Computed values

formula  space group  case  measured  functional  theoretical bandgap [eV]
CdBe4SSe4  No. 119  -  -  GW (G0W0@HSE06)  3.77
Mg2GaPN4  No. 31  +1.6% biaxial strain in the (001) plane  -  HSE06 hybrid DFT  3.84
In2AlAs2Sb  No. 119  at 6 GPa  -  r2SCAN meta-GGA  0.90
CsGdMnTe3  No. 63  -  -  HSE06 hybrid DFT  2.22
NiZn2Al  No. 156  -  -  r2SCAN meta-GGA  0.00
GeSb4Se4  No. 164  -  -  r2SCAN+rVV10  0.00
Na15CaIn4O9F11  No. 6  -  -  HSE06 hybrid DFT  1.91
VPdPt  Pmmm  -  -  HSE06 hybrid DFT  0.00
zeta′-Au5Sn  -  -1.5% biaxial strain in the (11-20) plane  unstrained Au5Sn (R32): band gap 0 eV (a metal, no gap)  r2SCAN meta-GGA  0.00
Zn2MoO4(SeO3)  No. 4  -  -  PBE0  6.14
Ba6N3HBr2  P-3m1  -  -  HSE06 hybrid DFT  1.94
SrCoF4  No. 40  -  -  HSE06 hybrid DFT  4.98